Calculated properties

Crystal	Space group	Case	Theory	Remark	Result
Ca₂Ir₃MgSi₄	#115	-	r2SCAN	-	D(E_F) with spin-orbit interaction 0.49 per eV per atom; cohesive energy E_c including the spin-orbit interaction 5.11 eV/atom
Hf₄NbS₁₀	#12	2D sheet, 2 layers	r2SCAN+D3(BJ)	-	cleaving energy 0.38 J/m²
MgHfO3	Cmcm	-	r2SCAN	has imaginary modes	high-frequency dielectric constant ε_∞ 4.00; n 2.00; birefringence Δn 0.053; electronic zero-frequency reflectivity R(0) 0.111; electronic polarisability 7.01 Å³ per formula unit; highest LO frequency of the IR-active modes 786 cm-1
MgS₁₄Si₂Y₆	#143	-	r2SCAN	-	electron density-of-states effective mass 1.4 m_e; effective density of states at the conduction band edge at 300 K 4.1e+19 cm^-3; energy separation to the next conduction band 0.42 eV; hole effective mass m_p* 2.4 m_e; density-of-states mass m_d* for holes 4.1 m_e; valence-band effective DOS at 300 K 2e+20 cm^-3
Sr3CaO4	Pm-3m	-	r2SCAN	-	c_v at 298 K 0.483 J/(g K)
P₂Pt₆Sr	#205	-	r2SCAN	-	Pt 5d orbital occupancy per atom 9.0; centroid of the occupied Pt 5d PDOS (E_F = 0) -3.43 eV; P 3p orbital occupancy per atom 3.5; centroid of the occupied P 3p PDOS (E_F = 0) -5.72 eV
BiMg₃Pd₁₂	#123	-	r2SCAN	-	Pd 4d orbital occupancy per atom 9.4; centroid of the occupied Pd 4d PDOS (E_F = 0) -2.58 eV; Bi 6s orbital occupancy per atom 1.8; centroid of the occupied Bi 6s PDOS (E_F = 0) -11.07 eV; Bi 6p orbital occupancy per atom 2.9; centroid of the occupied Bi 6p PDOS (E_F = 0) -4.58 eV
C₂₀GeSi₁₉	#156	-	r2SCAN+rVV10	-	calculated E_g 2.53 eV
Al7C3N3	P63mc	at 300 K	r2SCAN	-	lattice thermal conductivity κ_L 41 W/(m·K); κ_L (isotopically pure) 41 W/(m·K); lattice thermal conductivity of a polycrystal with 100 nm grains 23 W/(m·K); phonon thermal diffusivity 17 mm²/s; volumetric specific heat at constant volume 2.41 MJ/(m³ K); anharmonic phonon line width in % of frequency (heat-capacity-weighted average) 0.61
O₁₃S₂Sc₂Te₂	#2	-	r2SCAN	-	S 3p orbital occupancy per atom 1.2; occupied S 3p band center relative to the valence band maximum -6.45 eV; O 2p orbital occupancy per atom 4.9; occupied O 2p band center relative to the valence band maximum -2.74 eV
La₆NPtRh₂	#146	-	r2SCAN	-	free-carrier plasma energy without interband screening 1.46 eV; energy of the lowest plasmon mode 10.78 eV; solar absorptance α_s (opaque) 49 %; luminous transmittance T_lum for a 10 nm thin film 34 %; hyperbolic spectral bandwidth Δ(ħω) 0.00 eV; absorptive part ε_2 of the interband dielectric function averaged from 800 to 2500 nm 34
O₃PtSr	#186	-	r2SCAN	has imaginary modes	frequency of the most unstable phonon mode -134 cm-1; max. phonon frequency 653 cm-1; highest LO phonon frequency at Γ 653 cm-1
MnNbO₃	#167	no spin	BEEF-vdW	doubtful: it includes the strain energy of another functional's geometry	energy relative to the FM-initialized state 2685 meV per Mn atom
Ge₂LaNiPd	#119	-	r2SCAN	-	minimum Ni–Ge interatomic distance 2.47 Å; minimum Pd–Ge interatomic distance 2.47 Å; minimum La–Ge interatomic distance 3.30 Å
AlFe₂O₆Ti	#123	-	HSEsol	doubtful: the cells may be in different spin or electronic states, so their differences needn't come from the stated change	largest on-site spin moment 2.709 μ_B
BiCo₂InNb₂	#122	-	r2SCAN	-	first-order pressure coefficient of the electronic gap 3.1 meV/GPa; calculated dE_g/d ln V -0.49 eV; calculated a_V (lowest direct gap) -0.48 eV; bulk modulus 156 GPa